1. Sr₆P₃N (R3̄): r2SCAN+rVV10 modulus of rigidity (G) 13.3 GPa, tensile modulus 35.4 GPa, Poisson's coefficient ν 0.33, density ρ 3.37 g/cm^3, inverse volume compressibility 31.5 GPa, universal anisotropy index A^U 2.3